Calculated properties

hexagonal CaSrSi (space group P-62m) / r²SCAN / Si 3p electron count per atom (filled states) 4.4 / occupied Si 3p band center relative to the Fermi level -1.39 eV
body-centered tetragonal In(001) on top of defect chalcopyrite ZnIn2Se4(100) / r2SCAN+rVV10 (remark: this method failed a lab check: work of separation) / W_sep 0.566 J/m^2
hexagonal ZrCs2Ge3O9 (space group P6_3/m) / r²SCAN / Ge 4p electron count per atom (filled states) 1.0 / Ge 4p-band center vs. VBM (occupied states) -3.77 eV / O 2p electron count per atom (filled states) 5.0 / O 2p-band center vs. VBM (occupied states) -1.86 eV
a-S0.58Ge0.42 / r2SCAN+rVV10 (remark: a learned potential made the glass) / optical relative permittivity ε_opt 6.60 / static relative permittivity 12.7